Simulation summary

V3Ti3Ge5 [C2/m], (100) facet by PET-MAD, on structures that it relaxed and DFT didn't (remark: on (100), O next to Ti, H to Ti and V) -> co-adsorption energy of neighbouring H2O fragments from a machine-learning interatomic potential at its own optimised geometries -1.65 eV